DFT results

We ran r²SCAN on CuMgVO4 in Cmcm and found that its compression modulus is 130 GPa. When conduction electrons in m-lanthanum orthovanadate is calculated with r²SCAN+SOC (remark: The electrons are so heavy that they may hop rather than move in bands, which the calculation assumes), the thermopower at 600 K for a doping level of 1e+18 cm⁻³ is -818 μV/K, the thermopower at 600 K for a doping level of 1e+19 cm⁻³ is -619 μV/K, the thermopower at 600 K for a doping level of 1e+20 cm⁻³ is -421 μV/K and the thermopower at 600 K for a doping level of 1e+21 cm⁻³ is -222 μV/K. When TaRu2 in Pnma (spin-orbit: if heavy) is calculated with the bands' velocities (r²SCAN, with PBEsol's spin-orbit correction), the unscreened free-carrier plasma energy (r2SCAN meta-GGA, any SOC correction included) is 3.49 eV. When TaNb9 in P4/mmm (+2% biaxial strain in the (001) plane, other dimensions held) is calculated with LAK (remark: doubtful: the k-mesh, or the interpolation on it, may be too coarse), the density of states within about 0.2 eV of the Fermi energy is 1.521 states/eV per atom.